First-principles data

La₃MnGaSe₇ (No. 173) by r²SCAN -> spin-wave velocity along the slowest direction 1.2 km s⁻¹